When CoNiPt2 [P2/m] (-1.2% (001) biaxial strain) is calculated with r²SCAN, the mean density of states in a window of roughly ±0.2 eV centred on EF is 0.607 states/eV per atom, the average Fermi velocity is 4.503 10⁵ m/s, the spin polarization around the Fermi energy is -45.55 %, the max. atomic spin moment ms is 2.104 μB, the energy difference ΔE with respect to the unstrained lattice is 5.783 meV per atom and the average in-plane stress (tensile positive) is -5.796 GPa. We ran HSEsol on MoRuTaV [P4mm] and found that its mean density of states in a window of roughly ±0.2 eV centred on EF is 0.246 states/eV per atom and its average Fermi velocity is 4.782 10⁵ m/s.